- ordered CrTeBr0.5Cl0.5 (space group Pmm2), 600 K: r²SCAN+rVV10 frequency ω at which the normalized cumulative κL reaches 50% 48 cm⁻¹, frequency ω at which the normalized cumulative κL reaches 90% 101 cm⁻¹
- Sc4Fe (space group I4/m), -1.5% uniaxial strain along [001]: GGA-PBEsol DOS near EF (about ±0.2 eV) 0.966 states/eV per atom, strain energy per atom 1.653 meV atom⁻¹, stress along the uniaxial loading direction (positive for tension) -1.933 GPa
- Bi2SnS4 (space group C2/m): r²SCAN+rVV10 elastic stiffness C46 3.2 GPa
- TiSnSe4 (space group C2/m): r²SCAN+rVV10 avg. Im ε_inter for λ from 800 to 2500 nm 9.2
- NbRhCu4 (space group F-43m): MACE-MPA-0 (machine-learned potential) modulus of rigidity (Hill average) 77.16 GPa, E_Hill 203.7 GPa, C11 303.9 GPa, C12 131.4 GPa, C44 71.63 GPa, Hill-averaged Poisson ratio 0.320
- Mg2InMoO6 (space group P1): r²SCAN+U elastic stiffness C44 76.5 GPa, elastic stiffness C55 71.4 GPa, elastic stiffness C66 84.1 GPa, elastic stiffness C14 8.4 GPa, elastic stiffness C15 -13.0 GPa, elastic stiffness C16 7.3 GPa
- SrTeH6 (space group C2/m): TASK (remark: doubtful) conduction-band effective mass 0.37 mₑ
- Zr3Ti3GaSb2 (space group P-62m), neutral Sb interstitial, 27-atom cell: GGA-PBEsol DOS near EF (about ±0.4 eV) 0.724 states/eV per atom
- Ti4N3 (space group Cmmm): r²SCAN bare intraband plasma frequency ħω_p 4.05 eV, minimum unscreened plasma energy over polarizations 3.54 eV, position of the lowest plasmon resonance 12.36 eV, −Re(ε)/Im(ε) at a wavelength of 633 nm 0.24, solar absorptivity of the opaque material 40 %, luminous transmittance T_lum for a 10 nm thin film 22 %
- ZrZnAl (space group P63/mmc): r²SCAN volume-normalised absorption cross-section of a small spherical particle in water over 400–700 nm 14 μm²/μm³, volume-normalised absorption cross-section of a small spherical particle in water over 700–1350 nm 5.4 μm²/μm³
- POF (space group P41212): HSEsol calculated bandgap 3.7 eV
- NaBiZr2O6 (space group Imm2): r²SCAN (remark: doubtful) conduction-band effective mass 0.74 mₑ
- ilmenite nickel titanium oxide (space group R-3), under uniaxial strain of +4.5% in the [1-100] direction, other dimensions fixed: rigid-ion Morse (force field) (remark: not the ground state) strain energy per atom 20.01 meV atom⁻¹, stress along the uniaxial loading direction (positive for tension) 12.98 GPa
- KAg2NpBr8 (space group P-1): r²SCAN+rVV10 cell volume per atom 32 Å³/atom
- Ba2CaS3 (space group P-3m1): r²SCAN cell length a 4.364 angstrom, unit-cell parameter c 10.77 angstrom, crystallographic density Dx 3.842 g/cc, nearest-neighbor distance averaged over all atoms 3.062 angstrom
- Sr2YAgSe4 (space group P2/m): HSE calculated bandgap 1.6 eV
- Ga(010)/WSe2 monolayer junction: r²SCAN+rVV10 work of adhesion W_adh for rigid separation 0.418 J m⁻², interlayer spacing at the contact 3.00 angstrom, WF of the contact 4.72 eV
- Y3Ni7B2 (space group P63/mmc), neutral yttrium vacancy defect, Wyckoff position 4f (1/3, 2/3, 0.03), Y-rich conditions: r²SCAN E_form -0.2 eV
- Ta2Se3 (space group P21/m): r²SCAN shear modulus 46.5 GPa, tensile modulus 115 GPa, lateral contraction ratio ν 0.23, crystallographic density Dx 9.78 g/cc, bulk modulus B 65.7 GPa, universal anisotropy factor AU 0.75 [experiment: density = 10.04 g/cm³ (Mo2S3 type, X-ray density, X-ray diffraction)]
- LaYAl2 (space group Amm2): r²SCAN 5d-projected electron count per La site in the occupied bands 2.2, centroid of the occupied La 5d PDOS (EF = 0) -1.32 eV, 4f-projected electron count per La site in the occupied bands 0.1, centroid of the occupied La 4f PDOS (EF = 0) -0.89 eV, 4d-projected electron count per Y site in the occupied bands 1.8, centroid of the occupied Y 4d PDOS (EF = 0) -1.27 eV
- NiMn5O12 (space group C2/m): r²SCAN+U+rVV10 Bader volume averaged over Ni sites 6.8 Å^3, Bader volume averaged over Mn sites 6.8 Å^3, Bader volume averaged over O sites 12.1 Å^3
- LaOBr/WSeTe heterobilayer: r²SCAN+rVV10 with HSE06 band edges (remark: this method failed a lab check: barrier for holes) barrier height for holes going from the bottom layer to the top layer 3.28 eV
- LaPdAg4 (space group F-43m): r²SCAN bare intraband plasma frequency ħω_p 4.03 eV, position of the lowest plasmon resonance 9.74 eV, −Re(ε)/Im(ε) at a wavelength of 633 nm 0.45, solar absorptivity of the opaque material 40 %, luminous transmittance T_lum for a 10 nm thin film 35 %, avg. Im ε_inter for λ from 800 to 2500 nm 37
- Mg4Rh3Au (space group I4/mmm): r²SCAN K0 121 GPa
- Ba2ZnNSb (space group P21/m): r²SCAN cell volume per atom 29 Å³/atom
- Sb2F13 (space group P-1): r²SCAN+rVV10 shear modulus 6.5 GPa, tensile modulus 16.9 GPa, lateral contraction ratio ν 0.30, crystallographic density Dx 3.94 g/cc, bulk modulus B 13.8 GPa, universal anisotropy factor AU 4.4
- SrV2O(PO4)2 (space group Pnma): HSE electronic part of the relative permittivity (εel) 3.17, real part of the refractive index 1.78, birefringence δ 0.050, normal-incidence reflectivity from ε∞ 0.079, electronic contribution to the polarizability 17.6 Å³ per formula unit
- Sn3Ge4C (space group P3m1), -1% uniaxial strain along [0001]: GGA-PBEsol frequency of the lowest Γ-point optical mode (negative values denote imaginary frequencies) 28.72 cm⁻¹
- Ba2MgAu (space group Amm2): MACE-MPA-0 (machine-learned potential) modulus of rigidity (Hill average) 8.89 GPa, E_Hill 23.17 GPa, Hill-averaged Poisson ratio 0.303, polycrystalline longitudinal sound velocity 2.410 km/s, polycrystalline shear wave velocity 1.281 km/s, elastic-constant Debye temperature TD 126.7 K
- ScAg3As2O8 (space group C2/m), +2.4% biaxial strain parallel to (100), zero out-of-plane strain: HSE nearest-neighbor distance averaged over all atoms 1.853 angstrom, shortest center-to-vertex distance in the Sc coordination polyhedron 2.085 angstrom, longest Sc–neighbour distance in the first coordination sphere 2.169 angstrom
- NiIr (space group C2/m): r²SCAN elastic stiffness C46 -29.7 GPa
- ZnPdTeO6 (space group P-31c), negative charge carriers (e⁻): HSE06+SOC maximum power factor divided by relaxation time at room temperature 23 ×10¹⁰ W/(m K² s), maximum power factor divided by relaxation time at 600 K 38 ×10¹⁰ W/(m K² s), maximum power factor divided by relaxation time at 900 K 45 ×10¹⁰ W/(m K² s)